Computed values

Cr2MoSiO6 (P1) by r²SCAN+U → magnetic Curie temperature 469 K, mean-field transition temperature T$_{MF}$ 1110 K, Curie-Weiss temperature θ$_{CW}$ -988 K, bandwidth of spin-wave excitations 240 meV, spin-wave stiffness constant D 245 meV Å², exchange stiffness 3.9 pJ/m
K$_{2}$Mn$_{3}$F$_{8}$ (C2/m) by r²SCAN+U → magnetic Curie temperature 6.7 K, mean-field transition temperature T$_{MF}$ 16 K, Curie-Weiss temperature θ$_{CW}$ 16 K, bandwidth of spin-wave excitations 3.2 meV, spin-wave stiffness constant D 1.2 meV Å², exchange stiffness 0.03 pJ/m
Sr$_{3}$TaO$_{6}$ (C2/m) by r²SCAN → magnetic Curie temperature 101 K, mean-field transition temperature T$_{MF}$ 166 K, Curie-Weiss temperature θ$_{CW}$ 166 K, bandwidth of spin-wave excitations 308 meV
Ca2RhRuO6 (P21/c) by r²SCAN → magnetic Curie temperature 63 K, mean-field transition temperature T$_{MF}$ 87 K, Curie-Weiss temperature θ$_{CW}$ 87 K, bandwidth of spin-wave excitations 27 meV, spin-wave stiffness constant D 55 meV Å², exchange stiffness 0.58 pJ/m
RbMo(SO4)2 (P-3) by r²SCAN+U → magnetic Curie temperature 4.7 K, mean-field transition temperature T$_{MF}$ 9.8 K, Curie-Weiss temperature θ$_{CW}$ 9.8 K, bandwidth of spin-wave excitations 2.5 meV
La$_{6}$CuSb$_{2}$ (P-62m) by r²SCAN → magnetic Curie temperature 339 K, mean-field transition temperature T$_{MF}$ 491 K, Curie-Weiss temperature θ$_{CW}$ 491 K, bandwidth of spin-wave excitations 335 meV
CaMn$_{5}$Cl$_{12}$ (C2/m) by r²SCAN+U+rVV10 → magnetic Curie temperature 13 K, mean-field transition temperature T$_{MF}$ 21 K, Curie-Weiss temperature θ$_{CW}$ 17 K, bandwidth of spin-wave excitations 3.4 meV
Tl$_{5}$Mn$_{3}$Cl$_{12}$ (P-62m) by r²SCAN → magnetic Curie temperature 67 K
Ti$_{5}$NbIn$_{4}$ (P4/mmm) by r²SCAN → magnetic Curie temperature 638 K, mean-field transition temperature T$_{MF}$ 851 K, Curie-Weiss temperature θ$_{CW}$ 211 K, bandwidth of spin-wave excitations 580 meV
V$_{5}$Cr$_{4}$Au (P4/mmm) by r²SCAN → magnetic Curie temperature 1310 K, mean-field transition temperature T$_{MF}$ 1970 K, Curie-Weiss temperature θ$_{CW}$ -3230 K, bandwidth of spin-wave excitations 718 meV
KCrSe$_{2}$ (R-3m) by r²SCAN → magnetic Curie temperature 117 K, mean-field transition temperature T$_{MF}$ 297 K, Curie-Weiss temperature θ$_{CW}$ 297 K, bandwidth of spin-wave excitations 77 meV
CoMnTeO$_{6}$ (P4$_{2}$nm) by r²SCAN+U → magnetic Curie temperature 124 K, mean-field transition temperature T$_{MF}$ 162 K, Curie-Weiss temperature θ$_{CW}$ 158 K, bandwidth of spin-wave excitations 51 meV, spin-wave stiffness constant D 70 meV Å², exchange stiffness 1.8 pJ/m
ZnRhTeO$_{6}$ (P-31c) by r²SCAN → magnetic Curie temperature 168 K, mean-field transition temperature T$_{MF}$ 237 K, Curie-Weiss temperature θ$_{CW}$ 237 K, bandwidth of spin-wave excitations 178 meV
Zn$_{2}$Cr$_{3}$O$_{8}$ (P-1) by r²SCAN+U → magnetic Curie temperature 167 K, mean-field transition temperature T$_{MF}$ 280 K, Curie-Weiss temperature θ$_{CW}$ 280 K, bandwidth of spin-wave excitations 116 meV, spin-wave stiffness constant D 91 meV Å², exchange stiffness 1.6 pJ/m
Co$_{5}$MnSe$_{8}$ (F-43m) by r²SCAN → magnetic Curie temperature 281 K, bandwidth of spin-wave excitations 48 meV
CaY$_{12}$Co$_{6}$ (Im-3) by r²SCAN → magnetic Curie temperature 204 K, mean-field transition temperature T$_{MF}$ 386 K, Curie-Weiss temperature θ$_{CW}$ 386 K
Ca$_{3}$F$_{7}$ (C2/m) by r²SCAN → magnetic Curie temperature 0.86 K, mean-field transition temperature T$_{MF}$ 2.0 K, Curie-Weiss temperature θ$_{CW}$ 2.0 K, bandwidth of spin-wave excitations 2.1 meV
CaCrF$_{4}$ (I4/mcm) by r²SCAN+U → magnetic Curie temperature 9.9 K, mean-field transition temperature T$_{MF}$ 17 K, Curie-Weiss temperature θ$_{CW}$ 17 K, bandwidth of spin-wave excitations 4.5 meV, spin-wave stiffness constant D 3.8 meV Å², exchange stiffness 0.08 pJ/m
Ba$_{2}$CaNbO$_{6}$ (Fm-3m) by r²SCAN → magnetic Curie temperature 121 K, mean-field transition temperature T$_{MF}$ 169 K, Curie-Weiss temperature θ$_{CW}$ 169 K, bandwidth of spin-wave excitations 807 meV
Sc$_{2}$Sn (Cmcm) by r²SCAN → magnetic Curie temperature 18 K, mean-field transition temperature T$_{MF}$ 26 K, Curie-Weiss temperature θ$_{CW}$ 26 K, bandwidth of spin-wave excitations 135 meV
Rh$_{2}$Pt$_{5}$ (C2/m) by r²SCAN → magnetic Curie temperature 437 K, mean-field transition temperature T$_{MF}$ 618 K, Curie-Weiss temperature θ$_{CW}$ 559 K, bandwidth of spin-wave excitations 934 meV
BaCu(CO$_{3}$)F$_{2}$ (P6$_{3}$/m) by r²SCAN+U → magnetic Curie temperature 5.0 K, mean-field transition temperature T$_{MF}$ 8.0 K, Curie-Weiss temperature θ$_{CW}$ 8.0 K, bandwidth of spin-wave excitations 6.1 meV, spin-wave stiffness constant D 9.5 meV Å², exchange stiffness 0.04 pJ/m
Ba$_{2}$La$_{2}$NiW$_{2}$O$_{12}$ (R-3m) by r²SCAN+U → magnetic Curie temperature 0.51 K, mean-field transition temperature T$_{MF}$ 1.1 K, Curie-Weiss temperature θ$_{CW}$ 1.1 K, bandwidth of spin-wave excitations 0.42 meV
Y$_{5}$GaBi$_{2}$ (Pbam) by r²SCAN → magnetic Curie temperature 431 K, mean-field transition temperature T$_{MF}$ 555 K, Curie-Weiss temperature θ$_{CW}$ 555 K, bandwidth of spin-wave excitations 142 meV
TiF3 (C2/c) by r²SCAN+U → magnetic Curie temperature 29 K, mean-field transition temperature T$_{MF}$ 41 K, Curie-Weiss temperature θ$_{CW}$ 41 K, bandwidth of spin-wave excitations 45 meV, spin-wave stiffness constant D 49 meV Å², exchange stiffness 0.35 pJ/m; vs expt.: TiF3 (VF3 type, R-3c): Curie-Weiss temperature -75 K
V$_{3}$TeI$_{4}$Br$_{3}$ (P1) by r²SCAN+U+rVV10 → magnetic Curie temperature 60 K, mean-field transition temperature T$_{MF}$ 217 K, Curie-Weiss temperature θ$_{CW}$ 215 K, bandwidth of spin-wave excitations 97 meV
KNa$_{2}$CrH$_{6}$ (P2$_{1}$/c) by r²SCAN → magnetic Curie temperature 22 K, mean-field transition temperature T$_{MF}$ 30 K, Curie-Weiss temperature θ$_{CW}$ 30 K, bandwidth of spin-wave excitations 9.7 meV, spin-wave stiffness constant D 24 meV Å², exchange stiffness 0.22 pJ/m
Ba$_{2}$MnSbO$_{6}$ (Fm-3m) by r²SCAN → magnetic Curie temperature 390 K, mean-field transition temperature T$_{MF}$ 507 K, Curie-Weiss temperature θ$_{CW}$ 507 K, bandwidth of spin-wave excitations 97 meV
Ta$_{2}$MnSi$_{3}$ (P6$_{3}$/mmc) by r²SCAN → magnetic Curie temperature 160 K, mean-field transition temperature T$_{MF}$ 204 K, Curie-Weiss temperature θ$_{CW}$ 204 K, bandwidth of spin-wave excitations 156 meV
CsCoFe$_{2}$Cl$_{8}$ (P-1) by r²SCAN → magnetic Curie temperature 105 K, mean-field transition temperature T$_{MF}$ 194 K, Curie-Weiss temperature θ$_{CW}$ -136 K, bandwidth of spin-wave excitations 47 meV
Fr4VS4 (P42/nmc) by r²SCAN+rVV10 → magnetic Curie temperature 6.3 K, mean-field transition temperature T$_{MF}$ 8.3 K, Curie-Weiss temperature θ$_{CW}$ 8.3 K, bandwidth of spin-wave excitations 9.2 meV, spin-wave stiffness constant D 40 meV Å², exchange stiffness 0.05 pJ/m